First-principles data

When Sr₂RhSbO₆ (P2₁/c) is calculated with r2SCAN+rVV10, the unit cell volume (20 atoms) is 249.4 Å³.
We ran DFT-PBEsol on Cs₂MgI₂Cl₂ (I4/mmm) and found that its unit cell volume (14 atoms) is 501.6 Å³.
When Pb₃SnSeTe₃ (P4/mmm) is calculated with DFT-PBE, the unit cell volume is 268.2 Å³, the number of formula units Z is 1 and the volume per atom is 33.52 Å³.
When CdHfO₃ (cadmium hafnate) (R3̄) is calculated with MACE-MPA-0 (machine-learned potential), the unit cell volume (hexagonal axes, Z = 6) is 406.0 Å³.
We ran r2SCAN+rVV10 on InGaSe₂ (R3m) and found that its unit cell volume (hexagonal axes) is 322.0 Å³ and its number of formula units Z is 3.
When B1 scandium antimonide is calculated with DFT-PBEsol, the unit cell volume (8 atoms) is 195.3 Å³ and the volume per atom is 24.42 Å³.
When Sn4SSeTe2 (P2/m) is calculated with MACE-MPA-0 (machine-learned potential), the unit cell volume is 235.8 Å³ and the number of atoms in the cell is 8.
When Cs₃BiSe₃ (P2₁3) is calculated with r2SCAN+rVV10, the unit cell volume is 1170 Å³, the number of atoms in the cell is 28 and the volume per atom is 41.80 Å³.
When NaAuSe₂ (P2₁/c) is calculated with DFT-PBEsol, the unit cell volume (16 atoms) is 380.1 Å³.
We ran r2SCAN+rVV10 on PdCuP (P6̄2m) and found that its unit cell volume (Z = 3) is 120.4 Å³ and its volume per atom is 13.38 Å³.
When CsFe₂P₆O₁₈ (C2/m) is calculated with r2SCAN+U, the unit cell volume is 786.8 Å³, the number of atoms in the cell is 54 and the volume per atom is 14.57 Å³.
When ordered Hf₀.₅Ti₀.₅Mo₀.₅W₀.₅O₄ (Pm) is calculated with AM05, the unit cell volume is 136.4 Å³ and the number of atoms in the cell is 12.
When Pt₂Ni₂AgRu₃ (I4mm) is calculated with PET-OMat-S (machine-learned potential), the unit cell volume is 223.5 Å³ and the number of formula units Z is 2.
We ran MACE-MPA-0 (machine-learned potential) on NaBiO₂ (I4₁/amd) and found that its unit cell volume is 244.0 Å³ and its number of atoms in the cell is 16.
When Ra₄CoRe₂O₁₂ (R3̄m) is calculated with r2SCAN+U, the unit cell volume (hexagonal axes, Z = 3) is 832.2 Å³ and the volume per atom is 14.60 Å³.
We ran DFT (LDA) on Ni₂BiPTe₂ (Pm) and found that its unit cell volume (Z = 1) is 122.3 Å³ and its volume per atom is 20.39 Å³.
We ran SevenNet-l3i5 (machine-learned potential) on Sn₄S₃Se (C2/m) and found that its unit cell volume is 409.9 Å³ and its number of formula units Z is 2.
When Ag₁₂Zn₃Sn (P4/mmm) is calculated with PET-OMAD-S (machine-learned potential), the unit cell volume is 263.3 Å³, the number of formula units Z is 1 and the volume per atom is 16.46 Å³.
When P₈O₁₇ (P1) is calculated with r2SCAN+D4, the unit cell volume is 359.8 Å³, the number of atoms in the cell is 25 and the volume per atom is 14.39 Å³.
We ran DFT-PBEsol on TiNb₂Sn (Ama2) and found that its unit cell volume is 286.6 Å³ and its number of formula units Z is 4.
We ran rigid-ion Morse (force field) on ordered Ba₀.₅Sr₀.₅Zr₀.₅Ti₀.₅O₃ (Pmm2) (remark: doubtful) and found that its unit cell volume is 134.9 Å³ and its number of atoms in the cell is 10.
We ran SevenNet-0+D3(BJ) (machine-learned potential) on tetragonal yttrium pyrogermanate and found that its unit cell volume (Z = 4) is 584.2 Å³ and its volume per atom is 13.28 Å³.
When RbTlBr₃ (Fm3̄m) is calculated with r2SCAN+rVV10, the unit cell volume (Z = 8) is 1524 Å³.
We ran DFT (r2SCAN) on SnCu (R3̄m) and found that its unit cell volume (hexagonal axes, 6 atoms) is 111.9 Å³.
We ran DFT (r2SCAN) on BaSrSnO₄ (Cmcm) and found that its unit cell volume (28 atoms) is 440.1 Å³ and its volume per atom is 15.72 Å³.
When Mn3Br8 (C2/m) is calculated with r2SCAN+rVV10, the unit cell volume is 592.5 Å³ and the number of formula units Z is 2.
We ran DFT-PBEsol on K₂Sr₂Ge₂O₇ (P3̄) and found that its unit cell volume is 235.0 Å³ and its number of atoms in the cell is 13.
We ran r2SCANh on Cu₂(PO₄)F (Fddd) and found that its unit cell volume (64 atoms) is 711.0 Å³ and its volume per atom is 11.11 Å³.
When AgPtO₃ (Fd3̄m) is calculated with DFT (r2SCAN), the unit cell volume (80 atoms) is 1011 Å³ and the volume per atom is 12.64 Å³.
We ran DFT (r2SCAN) on BaB2SiO6 (R-3) and found that its unit cell volume (hexagonal axes, 30 atoms) is 330.7 Å³.
We ran DFT-PBE on trigonal barium disilicide and found that its unit cell volume is 77.20 Å³ and its number of formula units Z is 1.
We ran PET-OMAD-S (machine-learned potential) on YTaAs (I4/mmm) and found that its unit cell volume (12 atoms) is 238.1 Å³ and its volume per atom is 19.84 Å³.